Computed values

crystal, symmetry, theory, result
Co3FeSe8, #148, r2SCAN+rVV10, "volume of the conventional unit cell (hexagonal axes, 36 atoms) 594.7 Å³; volume per atom 16.52 Å³"
CdF6Si, #225, SevenNet-0 (machine-learned potential), volume of the unit cell (Z = 4) 495.3 Å³
NiPtSi, #129, r²SCAN, unit cell volume 75.84 Å³; number of formula units Z 2; volume per atom 12.64 Å³
CdHg2Se3, #9, r2SCAN+rVV10, volume of the unit cell 691.2 Å³; number of formula units Z 4; volume per atom 28.80 Å³
Si4TiW2Zr, #25, LDA, unit cell volume (8 atoms) 121.4 Å³; volume per atom 15.17 Å³
MgO4Sc2, #160, PBE, "unit-cell volume (hexagonal axes, Z = 3) 260.8 Å³"
Heusler Co2FeSn, -, PET-OMat-S (machine-learned potential), unit cell volume (16 atoms) 214.7 Å³
S2Sb2Se, #71, MACE-MPA-0 (machine-learned potential), cell volume (Z = 2) 282.5 Å³
O8PbSrW2, #82, PBEsol, unit cell volume (Z = 2) 351.9 Å³
C8H8Cl4, P21/c, r2SCAN+D3(BJ), volume of the conventional unit cell (Z = 2) 478.6 Å³
Pt2Ti, #141, MACE-MPA-0 (machine-learned potential), volume of the unit cell (Z = 8) 371.1 Å³
Ba2GaSe3, #2, r²SCAN, volume of the unit cell (Z = 2) 432.1 Å³
AuH2Li, #166, SevenNet-l3i5+D3(BJ) (machine-learned potential), "volume of the unit cell (hexagonal axes, 12 atoms) 128.3 Å³"
MnCr2SnO6, R3, rigid-ion Morse (force field), unit-cell volume (hexagonal axes) 325.6 Å³; number of atoms in the cell 30; volume per atom 10.85 Å³
In2Se8Zn5, #119, SevenNet-0 (machine-learned potential), cell volume V 778.7 Å³; number of atoms in the cell 30
HfPtSb, #62, r²SCAN, volume of the conventional unit cell 244.8 Å³; number of atoms in the cell 12; volume per atom 20.40 Å³